Calculated properties

| formula | symmetry | case | method | remark | result |
|---|---|---|---|---|---|
| MgTiRh4Zn2 | P4/mmm | - | r2SCAN | - | percent change in lattice parameter a per 1% change in volume 0.31; relative change in cell parameter c (%) for a relative volume change of 1% 0.38 |
| strontium zinc germanide (SrZn2Ge2) | I4/mmm | - | r2SCAN | - | Ge–Ge nearest-neighbor distance 2.53 Å; minimum Zn–Ge interatomic distance 2.58 Å; minimum Sr–Ge interatomic distance 3.35 Å |
| chalcopyrite copper aluminum diselenide | - | Cu-on-Al antisite (Cu_Al) | r²SCAN with HSE06 band edges | further charges may be stable | number of unpaired electrons in the 0 charge state 2; number of unpaired electrons in the -1 charge state 1; number of unpaired electrons in the -2 charge state 0.00 |
| potassium indium phosphide (KInP) | C2/m | - | r²SCAN+rVV10 | - | effective mass of electrons 0.39 mₑ |
| CrRuRh2 intermetallic | Pmm2 | - | r2SCAN | - | ħω_p 4.62 eV; root-mean-square Fermi velocity 3.67 ×10⁵ m/s; ρ0λ product 9.27 ×10⁻¹⁶ Ω m²; ωp,min 3.32 eV; max. plasma freq. 5.58 eV; best-axis ρλ 6.54 ×10⁻¹⁶ Ω m² |
| RhCo4 intermetallic | I4/m | - | PET-OMat-S (machine-learned potential) | - | ΔHf 0.0 eV per atom |
| ScNiGa | Pnma | - | r2SCAN | - | mean net atomic charge of Sc from Bader analysis 1.56 e; mean net atomic charge of Ni from Bader analysis -1.06 e; mean net atomic charge of Ga from Bader analysis -0.49 e |
| magnesium tin bromide (MgSnBr6) | R-3 | - | mBEEF | - | theoretical VBM–CBM gap 1.7 eV |
| rubidium scandium oxide (RbScO2) | P6_3/mmc | at 4.5 GPa | PBEsol | - | min. optical phonon freq. at Γ (imag. as negative) 76.62 cm⁻¹ |
| lanthanum indium telluride (LaInTe2) | R3m | +1% uniaxial strain along [11-20] | PBEsol | without LO-TO splitting | highest Γ-point phonon frequency 130 cm⁻¹ |
| Al2C3N3Ti8 | P-3m1 | - | r2SCAN | - | Ti 3d projected DOS at the Fermi level (states/eV per Ti atom) 0.66; Al 3p projected DOS at the Fermi level (states/eV per Al atom) 0.15; C 2p projected DOS at the Fermi level (states/eV per C atom) 0.039; N 2p projected DOS at the Fermi level (states/eV per N atom) 0.043 |
| Fe5CoAl6 intermetallic | P2/m | (011) surface plane, outermost layer a half layer of Co, subsurface Al | r2SCAN | - | work function φ 4.4 eV |
| Ta2Nb8Rh intermetallic | C2/m | - | r2SCAN | - | L* 83; a* (CIELAB colour) 2; b* value 5; CIELAB chroma 5 |
| GaGe2Sb | I-42d | - | HSE06 | - | theoretical smallest direct band-gap energy Eg,dir 0.41 eV |
| neptunium silicide (NpSi) | Cmcm | Mössbauer hyperfine parameters of 237Np | r2SCAN | - | average isomer shift relative to NpAl2 6 mm/s |
| tin gallium oxide (Sn2GaO) | R3m | - | HSE06 | - | volume per atom 22 Å³ per atom |